First-principles data

Q: What does HSE06 give for SnCd (space group Pm$\bar{3}$m)?
A: The unit cell volume (2 atoms) is 50.78 Å³.

Task: estimate the PET-OMAD-S (machine-learned potential) result for TiSiC2 (space group P3m1).
Answer: cell volume (12 atoms) 139.2 Å³

Task: estimate the PBEsol result for SnCdK$_2$S$_4$ (space group C2).
Answer: conventional cell volume (Z = 2) 447.5 Å³

Task: estimate the rev-vdW-DF2 result for Mg$_2$C$_3$ (space group C2/m).
Answer: cell volume V 108.4 Å³, number of atoms in the cell 10 and volume per atom 10.84 Å³

Q: What does r2SCAN give for AlGa$_2$As$_3$ (space group I$\bar{4}$m2)?
A: The unit cell volume is 273.6 Å³, the number of formula units Z is 2 and the volume per atom is 22.80 Å³.

Task: estimate the LDA result for BiKO$_2$ (space group R$\bar{3}$m).
Answer: unit cell volume (hexagonal axes) 198.2 Å³, number of atoms in the cell 12 and volume per atom 16.52 Å³

Task: estimate the r2SCAN+rVV10 result for In$_3$Sc$_2$YSe$_6$ (space group C2/m).
Answer: volume of the conventional unit cell 624.0 Å³ and number of atoms in the cell 24

Q: What does r2SCAN+rVV10 give for Ca$_2$Sb (space group P4/nmm)?
A: The cell volume (6 atoms) is 184.8 Å³.

Task: estimate the r2SCAN result for Ti12Al3CdP2 (space group P-6).
Answer: unit cell volume 296.4 Å³ and number of atoms in the cell 18

Task: estimate the r2SCAN result for Y$_7$B (space group Amm2).
Answer: unit cell volume 4765 Å³, number of atoms in the cell 160 and volume per atom 29.78 Å³

Task: estimate the LDA result for MgB$_4$ (space group Pnma).
Answer: unit cell volume 172.0 Å³ and number of formula units Z 4

Q: What does PBEsol give for V$_3$Nb$_2$N$_5$ (space group P$\bar{6}$m2)?
A: The volume of the unit cell is 93.27 Å³ and the number of formula units Z is 1.